First-principles data

Q: What does r2SCAN give for hexagonal copper scandium tantalum nitride (CuSc2TaN4) (space group P63/mmc)?
A: The net magnetic moment is 0.00 μB per formula unit.

Q: What does r²SCAN+U give for orthorhombic copper scandium oxide (Cu3ScO6) (space group Cmmm)?
A: The net magnetic moment is 0.00 μB per formula unit.

Q: What does r²SCAN+U give for trigonal thallium cerium magnesium bromide (TlCeMgBr6) (space group P-31c)?
A: The net magnetic moment is 1.00 μB per formula unit.

Task: estimate the HSE06 result for tetragonal MnPt4Co4 intermetallic (space group I4/mmm) (remark: another spin order may be lower).
Answer: net magnetic moment 12.87 μB per formula unit

Task: estimate the r2SCAN result for rhombohedral NaLa4Pd15 intermetallic (space group R-3m) (remark: the magnetic order is undecided).
Answer: net magnetic moment 0.65 μB per formula unit

Q: What does r2SCAN give for monoclinic TaTiPbRbS6 (space group P21/m)?
A: The net magnetic moment is 0.00 μB per formula unit.

Q: What does r²SCAN+rVV10 give for monoclinic NpI2Br (space group C2/m)?
A: The net magnetic moment is 4.0 μB per formula unit.

Q: What does r2SCAN give for orthorhombic technetium ruthenium silicide (TcRuSi) (space group Pnma)?
A: The net magnetic moment is 0.00 μB per formula unit.

Q: What does r2SCAN give for trigonal cobalt beryllium phosphide (Co3Be2P) (space group P-3m1)?
A: The net magnetic moment is 0.00 μB per formula unit.

Q: What does PBEsol give for orthorhombic Hf3TiAu6 intermetallic (space group Amm2) (remark: another spin order may be lower)?
A: The net magnetic moment is 0.71 μB per formula unit.

Q: What does r²SCAN+rVV10 give for K3Au2Tl3 (space group P-62m)?
A: The net magnetic moment is 0.00 μB per formula unit.

Task: estimate the r²SCAN+rVV10 result for arsenolite (As4O6).
Answer: net magnetic moment 0.00 μB per formula unit

Task: estimate the PBE0 result for orthorhombic cobalt gallium oxide (CoGa2O4) (space group Imma) (remark: in its own antiferromagnetic order).
Answer: net magnetic moment 0.00 μB per formula unit

Q: What does r2SCAN give for Al2RuO6 (space group P-421m)?
A: The net magnetic moment is 0.00 μB per formula unit.

Q: What does r2SCAN give for tapiolite Ta2FeO6?
A: The net magnetic moment is 0.00 μB per formula unit.

Task: estimate the r²SCAN+rVV10 result for monoclinic Rb3S2H (space group P21/c).
Answer: net magnetic moment 0.00 μB per formula unit